Calculated properties

cubic perovskite CsCaF3 [Pm-3m]; HSE06; calculated band gap E$_{g}$ 9.30 eV
CaSi2B2O8 [Pnma]; an optimally tuned hybrid; calculated band gap E$_{g}$ 9.68 eV
monoclinic ordered Sn$_{0.5}$Si$_{0.5}$O$_{2}$ [P2$_{1}$, monoclinic]; GGA-PBE; calculated band gap E$_{g}$ 2.56 eV
orthorhombic Y$_{2}$NI$_{2}$F [Pccm, orthorhombic]; HSE06; calculated band gap E$_{g}$ 4.01 eV
tetragonal Na$_{5}$Te$_{3}$ [I4/m, tetragonal]; r2SCAN+rVV10; calculated band gap E$_{g}$ 0.06 eV
tetragonal CaCdGe$_{2}$N$_{4}$ [I$\bar{4}$, tetragonal]; HSE06; calculated band gap E$_{g}$ 2.65 eV
trigonal CsK$_{3}$HgS$_{2}$ [P3m1, trigonal]; r²SCAN; calculated band gap E$_{g}$ 1.24 eV
hexagonal KSr$_{2}$Ga$_{6}$ [P6/mmm, hexagonal]; r²SCAN; calculated band gap E$_{g}$ 0.00 eV
cubic Tl$_{3}$VO$_{4}$ [I$\bar{4}$3m, cubic]; HSE06 with spin-orbit coupling; calculated band gap E$_{g}$ 2.68 eV
Ca2PI [R-3m]; HSE06; calculated band gap E$_{g}$ 2.45 eV
rutile TiO$_{2}$ [P4$_{2}$/mnm, tetragonal]; GW (G0W0@PBE); calculated band gap E$_{g}$ 3.14 eV [observed: band gap 3.0 eV (rutile, bulk)]
monoclinic Ca$_{2}$AgCl$_{5}$ [Cm, monoclinic]; r2SCAN+rVV10; calculated band gap E$_{g}$ 4.09 eV
MgFeNi2B2 [P62]; r²SCAN; calculated band gap E$_{g}$ 0.00 eV
orthorhombic CsGaTi$_{2}$O$_{6}$ [Immm, orthorhombic]; r2SCAN+rVV10; calculated band gap E$_{g}$ 3.50 eV
orthorhombic RaBaTh$_{2}$O$_{6}$ [Pmn2$_{1}$, orthorhombic]; HSE06; calculated band gap E$_{g}$ 5.26 eV
rhombohedral ScRh(BO$_{3}$)$_{2}$ [R$\bar{3}$, rhombohedral]; HSE06; calculated band gap E$_{g}$ 3.67 eV